DFT-r2SCAN gives α-cristobalite germanium(IV) oxide an elastic stiffness constant C11 of 48.5 GPa, an elastic stiffness constant C12 of 2.7 GPa, an elastic stiffness constant C13 of 9.7 GPa, an elastic stiffness constant C33 of 43.2 GPa, an elastic stiffness constant C44 of 46.7 GPa and an elastic stiffness constant C66 of 12.9 GPa.

DFT-r2SCAN gives AlFeCoS4 (P4_122) an elastic stiffness constant C11 of 173 GPa, an elastic stiffness constant C12 of 57.0 GPa, an elastic stiffness constant C13 of 72.2 GPa, an elastic stiffness constant C33 of 150 GPa, an elastic stiffness constant C44 of 61.3 GPa and an elastic stiffness constant C66 of 40.0 GPa.

DFT-r2SCAN predicts that Ga5IrY (P4/mmm) has an elastic stiffness constant C11 of 192 GPa, an elastic stiffness constant C12 of 36.0 GPa, an elastic stiffness constant C13 of 68.3 GPa, an elastic stiffness constant C33 of 178 GPa, an elastic stiffness constant C44 of 51.8 GPa and an elastic stiffness constant C66 of 36.3 GPa.

r2SCAN+rVV10 gives BaB2Te2S6 (P-1) an elastic stiffness constant C45 of -1.6 GPa, an elastic stiffness constant C46 of 1.9 GPa and an elastic stiffness constant C56 of 0.9 GPa.

DFT-r2SCAN predicts that AlAg5 (C2/m) has an elastic stiffness constant C46 of -17.5 GPa.

DFT-r2SCAN gives Sn2CoTa6 (P-62m) an elastic stiffness constant C11 of 296 GPa, an elastic stiffness constant C12 of 146 GPa, an elastic stiffness constant C13 of 139 GPa, an elastic stiffness constant C33 of 255 GPa and an elastic stiffness constant C44 of 78.7 GPa.

DFT-r2SCAN predicts that titanium(II) selenide (Pnma) has an elastic stiffness constant C44 of 61.3 GPa, an elastic stiffness constant C55 of 81.9 GPa and an elastic stiffness constant C66 of 107 GPa.

DFT-r2SCAN predicts that Al7Ni5Ca (Imm2) has an elastic stiffness constant C44 of 71.8 GPa, an elastic stiffness constant C55 of 61.8 GPa and an elastic stiffness constant C66 of 71.3 GPa.